DFT results

[PET-OMat-S (machine-learned potential)] La2Y4Li5Ag (space group No. 139): unit cell volume (24 atoms) = 636.7 Å³, volume per atom = 26.53 Å³
[r²SCAN] GaSc2N3 (space group No. 164): unit-cell volume = 64.67 Å³, number of atoms in the cell = 6
[GGA-PBEsol] Ba(SCN)2 (barium thiocyanate) (space group No. 58): unit cell volume = 316.0 Å³, number of atoms in the cell = 14
[GGA-PBEsol] NiAgAl4 (space group P4/mmm): cell volume = 99.47 Å³, number of atoms in the cell = 6